formula	symmetry	theory	remark	magnetic moment [μB per formula unit]
hexagonal V$_{64}$AlSi$_{31}$C$_{32}$	P-6m2	DFT-r2SCAN	-	0.00
trigonal YMoSe$_3$	P3m1	PBE+D3(BJ)	another spin order may be lower	1.23
cubic Laves phase LuCo$_2$	Fd-3m	DFT-r2SCAN	-	2.18
monoclinic FeCo$_2$ZnC	C2/m	DFT-r2SCAN	-	0.00
rhombohedral La$_7$Ta$_3$W$_4$O$_{30}$	R3	DFT-HSE06	-	0.00
Ti2Cl3Br3	R3	r2SCAN+rVV10	another spin order may be lower	2.0
A-gadolinium(III) oxide	-	LDA+U	other calculations of this phase find no net moment	14.0
tetragonal BaVNiP$_2$	I-4m2	SCAN	-	1.05